First-principles data

Formula & Symmetry & System & experiment & Method & Remark & Result \\
\hline
Fe3O4 & No. 12 & - & Fe3O4 (Fd-3m): ordered moment = 3.7 μB (powder, for Fe, 298 K, B (octahedral) site, room temperature uncertain), saturation magnetisation = 0.609 T (298 K) & r2SCAN+U & - & maximum local moment m_max 3.92 μ_B; magnetisation μ_0M 0.77 T; energy of the lowest non-ferromagnetic order relative to the ferromagnetic state -152 meV per magnetic atom \\
V3Co6ZnGa2 & Immm & - & - & DFT-PBEsol & - & atomic volume 11 Å³ per atom \\
CdHg5Nb3Ta18Ti3 & No. 8 & - & - & DFT (r2SCAN) & - & formation energy 0.0 eV per atom \\
Cu2MoO5(100) surface & No. 12 & outermost layer 2 O, subsurface Cu & - & DFT (r2SCAN) & - & calculated surface band gap 0.48 eV \\
Ca2GaGe4Zn3 & No. 115 & - & - & DFT (r2SCAN) & - & Ca 3d partial density of states at the Fermi level per eV per Ca atom 0.11; Zn 3d partial density of states at the Fermi level per eV per Zn atom 0.008; Ga 4s partial density of states at the Fermi level per eV per Ga atom 0.085; Ga 4p partial density of states at the Fermi level per eV per Ga atom 0.088; Ge 4s partial density of states at the Fermi level per eV per Ge atom 0.038; Ge 4p partial density of states at the Fermi level per eV per Ge atom 0.19 \\
periclase (MgO) & - & Cu_{Mg} & - & hybrid DFT (HSE06) & - & ZPL (h⁺ capture at q = -1) 3.80 eV; structural relaxation energy after a defect of charge -1 captures a hole 1.41 eV; mean energy of the phonons coupled to hole capture by a centre of charge -1 70 meV; Huang–Rhys factor (lower bound) for hole capture in the -1 charge state 20.1; classical NMP hole-capture barrier (initial charge state -1) 1.02 eV; PL band maximum ħω_max for radiative capture of a VBM hole in charge state -1 2.39 eV \\
C9Sc2Ta7Zr2(-211) surface & No. 2 & - & - & DFT (r2SCAN) & - & electron work function 3.6 eV \\
I7Nb3Te & No. 186 & - & - & r2SCAN+rVV10 & - & m_e* 1.40 mₑ \\
CaLaSb4 & No. 65 & - & - & r2SCAN+rVV10 & - & Ca 3d partial density of states at the Fermi level per eV per Ca atom 0.12; La 5d partial density of states at the Fermi level per eV per La atom 0.24; La 4f partial density of states at the Fermi level per eV per La atom 0.10; Sb 5s partial density of states at the Fermi level per eV per Sb atom 0.029; Sb 5p partial density of states at the Fermi level per eV per Sb atom 0.30 \\
SnO2 & Pbcn & - & - & DFT (r2SCAN) & - & rms vibrational amplitude of tin along a single axis at T = 0 K 0.029 Å; rms vibrational amplitude of oxygen along a single axis at T = 0 K 0.053 Å \\
BaSb3Sr3 & No. 198 & - & - & r2SCAN+rVV10 & - & Ba 5d partial density of states at the Fermi level per eV per Ba atom 0.32; Sr 4d partial density of states at the Fermi level per eV per Sr atom 0.36; Sb 5s partial density of states at the Fermi level per eV per Sb atom 0.008; Sb 5p partial density of states at the Fermi level per eV per Sb atom 1.59 \\
amorphous Ta2O5–Y2O3–Al2O3 (59 mol% Ta2O5, 22 mol% Y2O3, 19 mol% Al2O3) & - & - & - & r2SCAN+rVV10 & a learned potential made the glass; this method failed its lab check; its conductivities tend to be low & harmonic (Allen-Feldman) thermal conductivity at 600 K 0.865 W/m-K \\
SrCaCu2F8 & I-4 & - & - & DFT (r2SCAN) & - & energy above the convex hull 80 meV/atom; cohesion energy 4.54 eV per atom; ρ 4.17 g/cm³ \\
Ca3Au7Sn2Ge2 & Imm2 & - & - & DFT (r2SCAN) & - & compression modulus 82 GPa \\
F4Sn & No. 88 & at 600 K & - & DFT (r2SCAN) & - & frequency at which the normalised accumulated lattice thermal conductivity reaches 50% 50 1/cm; frequency at which the normalised accumulated lattice thermal conductivity reaches 90% 194 1/cm \\
MnNb2Ta & No. 123 & - & - & DFT (r2SCAN) & - & abs. cross section per particle volume (small sphere in water, 400–700 nm) 13 μm²/μm³; abs. cross section per particle volume (small sphere in water, 700–1350 nm) 3.6 μm²/μm³ \\
Ba2GeN6P2 & No. 20 & wavelength: 248, thickness: 2000, diameter: 50, bias: 3, gap: HSE06, bands: semilocal & - & a photodiode's simulation (drift-diffusion, with HSE06's gap and AMSET on r2SCAN's bands) & - & bandwidth (BW) as a photodiode 0.60 GHz; QE at 248 nm 100 %; product of 3 dB bandwidth and QE 0.60 GHz; saturation photocurrent density 58.9 A/cm² \\
Ba3Ga8Pt3 & No. 71 & - & - & DFT (r2SCAN) & - & elastic constant C44 25.2 GPa; elastic constant C55 37.0 GPa; elastic constant C66 31.6 GPa \\
Ge2STe & No. 11 & - & - & DFT (r2SCAN) & - & energy above the convex hull 106 meV/atom; cohesion energy 3.32 eV per atom; ρ 5.01 g/cm³; formation energy with SOC -0.073 eV per atom \\
BaB4O7 & Pmn21 & - & - & DFT (r2SCAN) & - & elastic constant C11 313 GPa; elastic constant C12 104 GPa; elastic constant C13 83.8 GPa; elastic constant C22 347 GPa; elastic constant C23 72.9 GPa; elastic constant C33 342 GPa \\
Cl7Cs2Cu & No. 139 & - & - & r2SCAN+rVV10 & - & splitting of the top two valence bands 0.00 eV \\
Y2AgSn & Amm2 & - & - & DFT (r2SCAN) & - & elastic constant C11 114 GPa; elastic constant C12 56.7 GPa; elastic constant C13 45.0 GPa; elastic constant C22 90.0 GPa; elastic constant C23 39.8 GPa; elastic constant C33 134 GPa \\
stannite CuInS4Zn2 & No. 121 & V_{In} & - & r2SCAN with HSE06 band edges & - & unpaired electron number in the q = +2 state 1; unpaired electron number in the q = +1 state 0.00; unpaired electron number in the q = 0 state 1; unpaired electron number in the q = -1 state 2; unpaired electron number in the q = -2 state 1; unpaired electron number in the q = -3 state 0.00 \\
K3LuO8P2 & No. 11 & - & - & DFT (r2SCAN) & - & root-mean-square displacement of phosphorus atoms along a at 298 K 0.085 Å; rms displacement u_rms of P along [010] at T = 298 K 0.071 Å; square root of the c-axis mean-square displacement (MSD) of P at 298 K 0.071 Å; root-mean-square displacement of oxygen atoms along a at 298 K 0.123 Å; rms displacement u_rms of O along [010] at T = 298 K 0.109 Å; square root of the c-axis mean-square displacement (MSD) of O at 298 K 0.107 Å \\